- Ca₄N₂ClI (space group P6̄m2, #187): DFT-r2SCAN unit cell volume 166.8 Å³, number of atoms in the cell 8
- HfNb₂CN₂ (space group Immm, #71): r²SCAN+SOC unit cell volume 135.6 Å³, number of formula units Z 2, volume per atom 11.30 Å³
- La2Cu2Tl (space group P4/mbm): DFT-r2SCAN unit cell volume 244.9 Å³, number of atoms in the cell 10
- Cs₆LaSc(AsO₄)₄ (space group Pm, #6): DFT-r2SCAN unit cell volume (28 atoms) 515.5 Å³, volume per atom 18.41 Å³
- CoAuAl₂ (space group Fm3̄m, #225): DFT-r2SCAN unit-cell volume (16 atoms) 217.8 Å³
- BaGa2O4 (space group P6322): DFT-r2SCAN unit cell volume (Z = 2) 223.0 Å³
- Hg3SnF6 (space group P-1): rev-vdW-DF2 volume of the unit cell (Z = 1) 198.9 Å³, volume per atom 19.89 Å³
- half-Heusler ZrCoSb (space group F4̄3m, #216): DFT-r2SCAN cell volume V (Z = 4) 223.2 Å³, volume per atom 18.60 Å³
- ilmenite-type MnGeO3 (space group R-3): r²SCAN+U cell volume (hexagonal axes) 314.1 Å³, number of atoms in the cell 30, volume per atom 10.47 Å³
- LuScTa2O8 (space group Cm): SevenNet-0 (machine-learned potential) volume of the conventional unit cell (Z = 2) 348.0 Å³
- Ca₂Sc₃O₆ (space group C2/m, #12): DFT-HSE06 unit-cell volume 281.9 Å³, number of atoms in the cell 22
- ZrNb₅In₂ (space group P4̄m2, #115): r²SCAN+rVV10 unit cell volume 152.6 Å³, number of atoms in the cell 8, volume per atom 19.08 Å³
- ScZn2In (space group P4/mmm): DFT-r2SCAN unit cell volume (Z = 1) 73.16 Å³
- LaYLu₂O₆ (space group R32, #155): DFT-PBEsol unit cell volume (hexagonal axes) 416.3 Å³, number of formula units Z 3
- Cu₃Sn₂O₅ (space group P2₁/c, #14): r²SCAN+rVV10 unit-cell volume 457.6 Å³, number of atoms in the cell 40
- SiSn (space group Pm3̄m, #221): WC unit cell volume 41.45 Å³, number of formula units Z 1